DFT results

MACE-MPA-0 (machine-learned potential) predicts that MgY4P4O in P-43m has a cell volume of 216.7 Å³ and a number of atoms in the cell of 10.
DFT (r2SCAN) predicts that MoNi2Pt in Pnma has a cell volume of 205.3 Å³, a number of formula units Z of 4 and a volume per atom of 12.83 Å³.
SevenNet-0 (machine-learned potential) gives TiCo7 in No. 225 a cell volume (32 atoms) of 360.8 Å³ and a volume per atom of 11.27 Å³.
r2SCAN+D3(BJ) gives Zr4Se3S5 in No. 8 a cell volume of 580.0 Å³ and a number of formula units Z of 2.
PET-OMat-S (machine-learned potential) predicts that NbRu3O8 in Cmmm has a cell volume of 265.3 Å³ and a number of formula units Z of 2.
revPBE predicts that orthorhombic CaZrO3 has a cell volume of 268.0 Å³ and a number of atoms in the cell of 20.
r2SCAN+D3(BJ) predicts that Cr2S3Se in P3m1 has a cell volume (6 atoms) of 101.2 Å³ and a volume per atom of 16.87 Å³.
DFT (r2SCAN) gives HfZrC in C2/m a cell volume of 202.0 Å³, a number of atoms in the cell of 12 and a volume per atom of 16.83 Å³.
DFT (PBEsol) predicts that Sc3SnN2 in No. 194 has a cell volume (Z = 2) of 175.9 Å³.
r2SCAN+rVV10 predicts that Hf6NiBi2 in No. 189 has a cell volume of 189.7 Å³ and a number of atoms in the cell of 9.
DFT (PBEsol) predicts that MoTi2Al in No. 225 has a cell volume (16 atoms) of 248.6 Å³.
r2SCAN+rVV10 predicts that BaAg2RhCl8 in No. 2 has a cell volume of 291.2 Å³ and a number of formula units Z of 1.
DFT (PBE) predicts that InGaSeTe in Fmmm has a cell volume of 933.2 Å³ and a number of atoms in the cell of 32.
r2SCAN+rVV10 gives BiMgO3 in No. 146 a cell volume (hexagonal axes) of 374.1 Å³ and a number of atoms in the cell of 30.
HSEsol gives Rb4NaSn8TeBr3Cl16 in No. 1 a cell volume of 1043 Å³ and a number of atoms in the cell of 33.
DFT (PBE) gives HfZrB2 in No. 123 a cell volume of 57.73 Å³, a number of formula units Z of 1 and a volume per atom of 14.43 Å³.
r2SCAN+rVV10 predicts that K4OI2 in No. 139 has a cell volume of 471.1 Å³ and a number of formula units Z of 2.
hybrid DFT (HSE06) gives Tl2Se in No. 164 a cell volume (3 atoms) of 104.7 Å³.
PET-MAD-S 1.6 (machine-learned potential) gives V4C3 in C2/m a cell volume of 137.8 Å³, a number of atoms in the cell of 14 and a volume per atom of 9.845 Å³.
rev-vdW-DF2 gives HfTaTe4 in No. 10 a cell volume of 168.4 Å³ and a number of formula units Z of 1.
PET-MAD-S 1.6 (machine-learned potential) predicts that MgTe in Fm-3m has a cell volume (Z = 4) of 210.9 Å³.
MACE-MPA-0 (machine-learned potential) predicts that Sr4ZnAu in No. 123 has a cell volume of 233.0 Å³, a number of formula units Z of 1 and a volume per atom of 38.84 Å³.
HSE12s gives Zr4SnGe in No. 74 a cell volume of 515.9 Å³ and a number of formula units Z of 4.
r2SCAN+rVV10 gives Nb3V3AlSn in No. 146 a cell volume (hexagonal axes, 24 atoms) of 392.4 Å³ and a volume per atom of 16.35 Å³.